Calculations on CsOsTeO<sub>6</sub> (space group P-4m2, no. 115) with r²SCAN+rVV10 yield a calculated least direct gap of 0.26 eV.